r²SCAN predicts that orthorhombic intermetallic ScMg₅Rh₆ (space group Cmmm) has an energy above hull of 0.0 meV/atom, a cohesive energy of 4.37 eV/atom, a states at Fermi level of 0.42 per eV per atom, an unenhanced Sommerfeld coefficient of 12.0 mJ/(mol K²) and a density of 7.22 g/cm³.

r²SCAN predicts that YRh2IrC (space group P4/mmm) has an energy above hull of 68 meV/atom, a cohesive energy of 6.43 eV/atom, a states at Fermi level of 0.15 per eV per atom, an unenhanced Sommerfeld coefficient of 1.80 mJ/(mol K²), a density of 11.46 g/cm³ and a formation energy with spin-orbit coupling of -0.464 eV/atom.

r²SCAN predicts that tetragonal intermetallic HfNb₂Pd₉ (space group I4/mmm) has an energy above hull of 22 meV/atom, a cohesive energy of 5.24 eV/atom, a states at Fermi level of 0.36 per eV per atom, an unenhanced Sommerfeld coefficient of 10.3 mJ/(mol K²), a density of 11.83 g/cm³ and a formation energy with spin-orbit coupling of -0.565 eV/atom.

r²SCAN gives monoclinic intermetallic NbMo₅ (space group C2/m) an energy above hull of 2 meV/atom, a cohesive energy of 5.82 eV/atom, a states at Fermi level of 0.50 per eV per atom, an unenhanced Sommerfeld coefficient of 7.08 mJ/(mol K²) and a density of 9.92 g/cm³.